{"formula": "Ca2Ni4GaSi3", "sg": "P4mm, No. 99", "xc": "r2SCAN meta-GGA", "unit cell volume [Å³]": 155.0, "number of atoms in the cell": 10, "volume per atom [Å³]": 15.50}
{"formula": "BaAuSi", "sg": "P2_13, No. 198", "xc": "r2SCAN meta-GGA", "unit cell volume (12 atoms) [Å³]": 317.9, "volume per atom [Å³]": 26.49}
{"formula": "ZrMoSi", "sg": "Pnma, No. 62", "xc": "GGA-PBEsol", "unit cell volume [Å³]": 198.1, "number of formula units Z": 4}
{"formula": "NaAg2PO4", "sg": "I-42m, No. 121", "xc": "r2SCAN meta-GGA", "unit cell volume [Å³]": 212.6, "number of atoms in the cell": 16}
{"formula": "wurtzite magnesium selenide", "xc": "r²SCAN+rVV10", "unit cell volume (4 atoms) [Å³]": 104.2, "volume per atom [Å³]": 26.06}
{"formula": "TiCu2Pt2", "sg": "I4/mmm, No. 139", "xc": "HSE06 hybrid DFT", "unit cell volume (Z = 2) [Å³]": 142.0}
{"formula": "CsCl-type CoSi", "sg": "Pm-3m", "xc": "HSE06 hybrid DFT", "unit cell volume (Z = 1) [Å³]": 20.99}
{"formula": "Sr2RhZnN", "sg": "P4/mmm, No. 123", "xc": "vdW-DF-cx", "unit cell volume [Å³]": 106.9, "number of formula units Z": 1}
{"formula": "Ba2BiSnTe5", "sg": "Cmc21", "xc": "r²SCAN+rVV10", "unit cell volume [Å³]": 1341, "number of atoms in the cell": 36, "volume per atom [Å³]": 37.25}
{"formula": "RbBaCoF6", "sg": "F-43m", "xc": "r²SCAN+U", "unit cell volume (36 atoms) [Å³]": 539.3, "volume per atom [Å³]": 14.98}
{"formula": "Fe2CoAs3", "sg": "Pm, No. 6", "xc": "GGA-PBE", "unit cell volume (24 atoms) [Å³]": 321.8, "volume per atom [Å³]": 13.41}
{"formula": "Ru3IrO8", "sg": "P2/m, No. 10", "xc": "r2SCAN meta-GGA", "unit cell volume [Å³]": 126.1, "number of atoms in the cell": 12}
{"formula": "EuPb3", "sg": "P4/mmm", "xc": "r2SCAN meta-GGA", "unit cell volume (4 atoms) [Å³]": 119.6}
{"formula": "BiSbTeSe2", "sg": "R3m, No. 160", "xc": "r²SCAN+D3", "unit cell volume (hexagonal axes, 15 atoms) [Å³]": 449.1}
{"formula": "Sn2GePb", "sg": "Pm, No. 6", "xc": "WC", "unit cell volume (16 atoms) [Å³]": 541.4}
{"formula": "W7ReSi4", "sg": "C2", "xc": "r2SCAN meta-GGA", "unit cell volume (Z = 2) [Å³]": 343.0, "volume per atom [Å³]": 14.29}